Computed values

* ScIn2AlO6 (C2/m): MACE-MPA-0+D3(BJ) (machine-learned potential) cell volume V 224.0 Å³, number of atoms in the cell 20